tungsten diselenide (0001) [P6_3/mmc] on AgLaOS(001) [P4/nmm] / r²SCAN+rVV10 / work of separation W_sep: 0.66 J/m² / shortest interatomic distance across the interface: 2.55 angstrom / interface dipole: -0.28 eV